According to r2SCAN+rVV10 with HSE06 band edges, a vacancy on the Se sublattice (V(Se)) in cubic Cd8Te7Se (F-43m) (remark: further charges may be stable) has a transition level above valence band (+2/0) of 0.83 eV and a transition level below conduction band (+2/0) of 0.56 eV.

According to r2SCAN+rVV10, a film of Pt (110) (Fm-3m) on PbCl2 (001) (Pnma), lattice match 2 has a shortest distance across of 2.35 Å and an interface dipole of 1.17 eV.

At the r2SCAN+U shifted to the HSE06 gap level, monoclinic CaCo2Si4O12 (C2) shows an onset of direct absorption at 1 per μm of 3.04 eV, a theoretical onset above band gap of 0.20 eV, an onset of direct absorption at 10 per μm of 3.40 eV, a direct absorption at 589 nm of 0.00 per μm and an efficiency of an ideal solar cell 0.5 μm thick by direct absorption of 4.3 %.

At the r2SCAN level, tetragonal intermetallic ScCuGa5 (P4/mmm) shows a states at the Fermi level per eV per atom of its element (Sc 3d) of 0.54, a states at the Fermi level per eV per atom of its element (Cu 3d) of 0.14, a states at the Fermi level per eV per atom of its element (Ga 4s) of 0.095 and a states at the Fermi level per eV per atom of its element (Ga 4p) of 0.23.

At the r2SCAN+rVV10 level, tetragonal RbAtF (I4/mmm) shows a mean electron effective mass of 0.72 m_e.

At the r2SCAN level, monoclinic Cs3K2IrO6 (cesium potassium iridium oxide) (C2/m) shows an electrons per atom (filled shells, Cs 5p) of 5.9, a band centre from the Fermi level (filled shells, Cs 5p) of -8.77 eV, an electrons per atom (filled shells, K 3p) of 5.9, a band centre from the Fermi level (filled shells, K 3p) of -13.21 eV, an electrons per atom (filled shells, Ir 5d) of 5.9 and a band centre from the Fermi level (filled shells, Ir 5d) of -5.47 eV.

According to r2SCAN+D4, Li2MgZnN2 (R3m) (+3% shear strain between [11-20] and [1-100]) (remark: without LO-TO splitting) has a highest zone-center phonon frequency of 574 cm-1.

According to r2SCAN, monoclinic TlCr2PaO8 (thallium chromium protactinium oxide) (C2/m) has a mean electron effective mass of 3.10 m_e.

According to LDA, L12 VPd3 (+4.5% uniaxial strain along [001]) has a net magnetic moment of 0.31 μB/atom.

At the r2SCAN level, LiMgPdSn-type MnFeCoGe shows an interband ε2 (3 eV) of 32 and an interband ε2 (5 eV) of 7.7.

According to r2SCAN, tetragonal intermetallic Hf2Nb2Au (I4/mmm) has a states at the Fermi level of 0.74 per eV per atom.

At the r2SCAN level, alpha-magnesium sulphate shows a band gap's slope at 300 K of -1.18 meV/K, a band gap's zero point shift of -851 meV, a band gap's shift at 300 K of -1036 meV, a band gap's change from 0 to 300 K of -185 meV and a mean electronic permittivity of 2.50.